Computed values

r²SCAN+rVV10 with HSE06 band edges predicts that monolayer WSe2 on IrO2(110) (remark: this method failed a lab check: a barrier's change between two contacts, against spectra) has an electron barrier of 1.79 eV and a hole barrier of -0.04 eV.

r²SCAN+rVV10 with HSE06 band edges predicts that the YF3(001)–Al(001) interface has an electron barrier of 3.54 eV.